DFT results

r2SCAN+rVV10 run on film of Pt(111) on NiGe(111) (MnP type) finished: metal–substrate distance = 1.85 angstrom
rMS-RPBEl run on Co1 Pd1 Ti2 in Pm, no. 6 finished: computed band gap = 0.00 eV
r2SCAN+rVV10 run on Ba1 C1 Fe1 in P4/nmm, no. 129 finished: enthalpy of formation = 0.10 eV atom⁻¹
r2SCAN meta-GGA run on As1 Si1 Zr1 in P4/nmm, no. 129 finished: reflectivity at 450 nm = 49 %, reflectivity at 550 nm = 46 %, reflectivity at 633 nm = 41 %, reflectivity at 650 nm = 41 %
HSE06 with spin–orbit coupling run on BaIr2B2 in I4/mmm, electrons finished: Seebeck coefficient S at T = 600 K and doping concentration 1e+18 cm⁻³ = 7 μV/K, Seebeck coefficient S at T = 600 K and doping concentration 1e+19 cm⁻³ = 7 μV/K, Seebeck coefficient S at T = 600 K and doping concentration 1e+20 cm⁻³ = 7 μV/K, Seebeck coefficient S at T = 600 K and doping concentration 1e+21 cm⁻³ = 9 μV/K
r2SCAN+rVV10 run on Cl2 Cs6 F1 I3 in C2/m, no. 12 finished: electric field gradient Vzz at Cl = -0.87 ×10²¹ V/m², chlorine electric field gradient (EFG) asymmetry parameter = 0.02, absolute value of the nuclear quadrupole coupling constant of chlorine = 1.72 MHz, maximum chlorine nuclear quadrupole resonance (NQR) frequency = 0.860 MHz, electric field gradient Vzz at F = 0.32 ×10²¹ V/m², fluorine electric field gradient (EFG) asymmetry parameter = 0.44
r2SCAN meta-GGA run on F6 Rb2 Tc1 in P-3m1, no. 164, at 300 K finished: phonon frequency at 50% of cumulative κ_lat (grain size 100 nm) = 53 1/cm, phonon frequency at 90% of cumulative κ_lat (grain size 100 nm) = 232 1/cm
DFT (PBEsol) run on CsBaAu3 in Cmcm, (010) surface finished: work function Φ = 1.23 eV
HSE06 hybrid DFT run on orthorhombic Si2N2O, Al_i migration, charge state +1 (remark: this method missed its lab check) finished: barrier height for migration in the [0 0 1] direction = 0.56 eV
r2SCAN+rVV10 run on C13H13ClCuN2O3 in P-1, no. 2 finished: energy offset ΔE to the next same-spin valence band = 0.00 eV, energy separation between the spin-up and spin-down valence-band maxima = 0.12 eV
r2SCAN with HSE06 band edges run on YC2/ZnTe(001) (remark: this method failed its lab check) finished: φBn = 0.51 eV, φBp = 1.45 eV
HSE06 hybrid DFT run on Nd1 Se1 Te2 in Cmcm, no. 63 (remark: 4f levels left out) finished: computed band gap = 0.00 eV